First-principles data

Task: estimate the r²SCAN+rVV10 shifted to the HSE06 gap result for Na2TeCl6 in #148.
Answer: refractive index at long wavelengths 2.00, electronic permittivity 4.02, refractive index at 589 nm 2.11, birefringence at long wavelengths 0.023, birefringence at 589 nm 0.019 and Abbe number 12

Task: estimate the r²SCAN shifted to the HSE06 gap result for Li2EuGeO4 in I-42m.
Answer: refractive index at long wavelengths 1.84, electronic permittivity 3.38, refractive index at 589 nm 1.97, birefringence at long wavelengths 0.039, birefringence at 589 nm 0.053 and onset of direct absorption at 1 per μm 2.26 eV

Q: What does r²SCAN+rVV10 shifted to the HSE06 gap give for Ca2YbAsCl3 in #123?
A: The refractive index at long wavelengths is 2.24, the electronic permittivity is 5.03, the refractive index at 589 nm is 2.42, the birefringence at long wavelengths is 0.228, the birefringence at 589 nm is 0.344 and the onset of direct absorption at 1 per μm is 1.80 eV.

Task: estimate the r²SCAN shifted to the HSE06 gap result for PbB5O7F3 in Cmc21.
Answer: refractive index at long wavelengths 1.62, electronic permittivity 2.63, refractive index at 589 nm 1.64, birefringence at long wavelengths 0.081, birefringence at 589 nm 0.085 and Abbe number 62

Task: estimate the r²SCAN shifted to the HSE06 gap result for KEu(SO4)F in #2.
Answer: refractive index at long wavelengths 1.59, electronic permittivity 2.53, refractive index at 589 nm 1.61, birefringence at long wavelengths 0.027, birefringence at 589 nm 0.033 and Abbe number 40

Q: What does r²SCAN+U shifted to the HSE06 gap give for Mn7CrO16 in #10?
A: The refractive index at long wavelengths is 2.42, the electronic permittivity is 5.88, the refractive index at 589 nm is 2.63, the birefringence at long wavelengths is 0.046, the birefringence at 589 nm is 0.139 and the onset of direct absorption at 1 per μm is 2.32 eV.

Q: What does r²SCAN shifted to the HSE06 gap give for YbThSi2O7 in #5?
A: The refractive index at long wavelengths is 1.90, the electronic permittivity is 3.62, the refractive index at 589 nm is 2.11, the birefringence at long wavelengths is 0.138, the birefringence at 589 nm is 0.231 and the onset of direct absorption at 1 per μm is 1.91 eV.

Task: estimate the r²SCAN+U shifted to the HSE06 gap result for Sr2FeSbO6 in #12.
Answer: refractive index at long wavelengths 2.02, electronic permittivity 4.08, refractive index at 589 nm 2.08, birefringence at long wavelengths 0.018, birefringence at 589 nm 0.020 and Abbe number 22

Q: What does r²SCAN shifted to the HSE06 gap give for LiCdSbF6 in P312?
A: The refractive index at long wavelengths is 1.68, the electronic permittivity is 2.83, the refractive index at 589 nm is 1.72, the birefringence at long wavelengths is 0.003, the birefringence at 589 nm is 0.003 and the Abbe number is 28.

Task: estimate the r²SCAN+rVV10 shifted to the HSE06 gap result for Gd2O2IBr in #99.
Answer: refractive index at long wavelengths 2.07, electronic permittivity 4.27, refractive index at 589 nm 2.12, birefringence at long wavelengths 0.094, birefringence at 589 nm 0.102 and Abbe number 32

Q: What does r²SCAN shifted to the HSE06 gap give for Hg2GeF8 in #12?
A: The refractive index at long wavelengths is 1.63, the electronic permittivity is 2.65, the refractive index at 589 nm is 1.65, the birefringence at long wavelengths is 0.075, the birefringence at 589 nm is 0.086 and the Abbe number is 39.

Q: What does r²SCAN+U shifted to the HSE06 gap give for K4CeHo3O8 in #166?
A: The refractive index at long wavelengths is 1.80, the electronic permittivity is 3.24, the refractive index at 589 nm is 1.83, the birefringence at long wavelengths is 0.071, the birefringence at 589 nm is 0.071 and the onset of direct absorption at 1 per μm is 3.24 eV.

Task: estimate the r²SCAN+rVV10 shifted to the HSE06 gap result for C12H34Cl2N2O2 in #2.
Answer: refractive index at long wavelengths 1.57, electronic permittivity 2.47, refractive index at 589 nm 1.59, birefringence at long wavelengths 0.015, birefringence at 589 nm 0.015 and Abbe number 63

Task: estimate the r²SCAN+rVV10 shifted to the HSE06 gap result for Sr2ScO3I in #129.
Answer: refractive index at long wavelengths 1.96, electronic permittivity 3.86, refractive index at 589 nm 2.01, birefringence at long wavelengths 0.024, birefringence at 589 nm 0.027 and Abbe number 32

Task: estimate the r²SCAN+U+rVV10 shifted to the HSE06 gap result for Rb2VI4Cl2 in #12.
Answer: refractive index at long wavelengths 2.24, electronic permittivity 5.03, refractive index at 589 nm 1.89, birefringence at long wavelengths 0.096, birefringence at 589 nm 0.989 and onset of direct absorption at 1 per μm 1.52 eV

Task: estimate the r²SCAN+rVV10 shifted to the HSE06 gap result for Rb2PbSn2S4 in #12.
Answer: refractive index at long wavelengths 2.79, electronic permittivity 7.79, refractive index at 589 nm 3.23, birefringence at long wavelengths 0.625, birefringence at 589 nm 1.432 and onset of direct absorption at 1 per μm 1.41 eV

Q: What does r²SCAN+rVV10 shifted to the HSE06 gap give for cadmium(II) telluride in #61?
A: The refractive index at long wavelengths is 2.68, the electronic permittivity is 7.17, the refractive index at 589 nm is 3.04, the birefringence at long wavelengths is 0.040, the birefringence at 589 nm is 0.137 and the onset of direct absorption at 1 per μm is 1.81 eV.
Experimentally, CdTe (F-43m) has a refractive index of 2.67 (below the gap) and an electronic permittivity of 7.3.

Q: What does r²SCAN+U+rVV10 shifted to the HSE06 gap give for CsPbFe2Br8 in #8?
A: The refractive index at long wavelengths is 1.93, the electronic permittivity is 3.74, the refractive index at 589 nm is 2.01, the birefringence at long wavelengths is 0.056, the birefringence at 589 nm is 0.143 and the onset of direct absorption at 1 per μm is 1.97 eV.

Q: What does r²SCAN+rVV10 shifted to the HSE06 gap give for Ag2CuCdBr6 in #1?
A: The refractive index at long wavelengths is 2.57, the electronic permittivity is 6.62, the refractive index at 589 nm is 1.94, the birefringence at long wavelengths is 0.710, the birefringence at 589 nm is 0.254 and the onset of direct absorption at 1 per μm is 1.30 eV.

Q: What does r²SCAN+rVV10 shifted to the HSE06 gap give for C30H16CuN6O2 in #2?
A: The refractive index at long wavelengths is 2.82, the electronic permittivity is 7.93, the refractive index at 589 nm is 1.89, the birefringence at long wavelengths is 1.622, the birefringence at 589 nm is 1.182 and the onset of direct absorption at 1 per μm is 0.55 eV.

Task: estimate the r²SCAN+U shifted to the HSE06 gap result for InGeMoO6 in #102.
Answer: refractive index at long wavelengths 2.31, electronic permittivity 5.34, refractive index at 589 nm 2.46, birefringence at long wavelengths 0.068, birefringence at 589 nm 0.062 and onset of direct absorption at 1 per μm 2.69 eV

Task: estimate the r²SCAN shifted to the HSE06 gap result for Li4PtTiO6 in #5.
Answer: refractive index at long wavelengths 2.17, electronic permittivity 4.71, refractive index at 589 nm 2.24, birefringence at long wavelengths 0.150, birefringence at 589 nm 0.175 and Abbe number 22

Task: estimate the r²SCAN+rVV10 shifted to the HSE06 gap result for CH6N2O3 in Pbcn.
Answer: refractive index at long wavelengths 1.55, electronic permittivity 2.39, refractive index at 589 nm 1.56, birefringence at long wavelengths 0.060, birefringence at 589 nm 0.061 and Abbe number 66

Q: What does r²SCAN+rVV10 shifted to the HSE06 gap give for La2ZrSe5 in #62?
A: The refractive index at long wavelengths is 3.05, the electronic permittivity is 9.33, the refractive index at 589 nm is 3.63, the birefringence at long wavelengths is 0.138, the birefringence at 589 nm is 0.404 and the onset of direct absorption at 1 per μm is 1.85 eV.

Task: estimate the r²SCAN shifted to the HSE06 gap result for RbCa2GaO4 in #63.
Answer: refractive index at long wavelengths 1.77, electronic permittivity 3.13, refractive index at 589 nm 1.80, birefringence at long wavelengths 0.009, birefringence at 589 nm 0.010 and Abbe number 41

Q: What does r²SCAN shifted to the HSE06 gap give for SbO(AsO4) in #19?
A: The refractive index at long wavelengths is 1.75, the electronic permittivity is 3.06, the refractive index at 589 nm is 1.77, the birefringence at long wavelengths is 0.021, the birefringence at 589 nm is 0.022 and the Abbe number is 40.

Task: estimate the r²SCAN+rVV10 shifted to the HSE06 gap result for GdH2Br in #166.
Answer: refractive index at long wavelengths 2.22, electronic permittivity 4.95, refractive index at 589 nm 2.33, birefringence at long wavelengths 0.121, birefringence at 589 nm 0.169 and onset of direct absorption at 1 per μm 2.98 eV

Q: What does r²SCAN shifted to the HSE06 gap give for CmSeCl in Pnma?
A: The refractive index at long wavelengths is 2.60, the electronic permittivity is 6.77, the refractive index at 589 nm is 2.81, the birefringence at long wavelengths is 0.089, the birefringence at 589 nm is 0.130 and the onset of direct absorption at 1 per μm is 2.71 eV.

Q: What does r²SCAN shifted to the HSE06 gap give for Na4Pm3ErS8 in #166?
A: The refractive index at long wavelengths is 2.23, the electronic permittivity is 4.99, the refractive index at 589 nm is 2.35, the birefringence at long wavelengths is 0.123, the birefringence at 589 nm is 0.153 and the Abbe number is 14.

Task: estimate the r²SCAN+rVV10 shifted to the HSE06 gap result for CH6ClN2NaO2 in Pmn21.
Answer: refractive index at long wavelengths 1.54, electronic permittivity 2.37, refractive index at 589 nm 1.55, birefringence at long wavelengths 0.082, birefringence at 589 nm 0.085 and Abbe number 54

Task: estimate the r²SCAN shifted to the HSE06 gap result for Mg2TaPd3Sb3 in #9.
Answer: refractive index at long wavelengths 4.53, electronic permittivity 20.5, refractive index at 589 nm 4.35, birefringence at long wavelengths 0.059, birefringence at 589 nm 0.349 and onset of direct absorption at 1 per μm 0.94 eV

Q: What does r²SCAN shifted to the HSE06 gap give for KMg6(P3O10)(P2O7)2 in #11?
A: The refractive index at long wavelengths is 1.60, the electronic permittivity is 2.56, the refractive index at 589 nm is 1.61, the birefringence at long wavelengths is 0.009, the birefringence at 589 nm is 0.010 and the Abbe number is 89.